First-principles data

1. CaF2(110) [Fm-3m] on a Cu3VS4(110) [P-43m] substrate: r2SCAN+rVV10 interfacial work of separation 0.600 J m-2, closest atomic contact across the interface 1.95 angstrom, interfacial dipole energy -1.29 eV
2. Ta2C(01-11) [P-3m1] on an AgGaTe2(103) [I-42d] substrate: r2SCAN+rVV10 (remark: this method failed a lab check: work of separation) interfacial work of separation 1.80 J m-2